{"formula": "I41/amd YSi2(103) on P6/mmm LaCu2(0001)", "xc": "r²SCAN+rVV10", "work of separation [J/m2]": 2.55, "closest atomic contact across the interface [Å]": 2.26, "ΔΦ (film relative to the substrate) [eV]": -0.05}
{"formula": "tetragonal Nb5Se4(100)/tetragonal AlGaAs2(100) [zincblende (110)] interface", "xc": "r²SCAN+rVV10", "remark": "this method failed a lab check: work of separation", "work of separation [J/m2]": 0.41}
{"formula": "S-ended Ti2SC(0001) (211 MAX type)/TiN(001) interface", "xc": "r²SCAN+rVV10", "work of separation [J/m2]": 1.73, "work of adhesion (lesser of the work of separation and twice the metal surface energy) [J/m2]": 1.73, "angle of contact [deg]": 92, "interfacial spacing d [Å]": 2.51}
{"formula": "rhombohedral RbSmS2(10-14)/orthorhombic Zn2SnO4(001) [spinel (100)] interface", "xc": "r²SCAN+rVV10", "work of separation [J/m2]": 1.24, "closest atomic contact across the interface [Å]": 2.21, "dipole potential step across the interface [eV]": -0.39}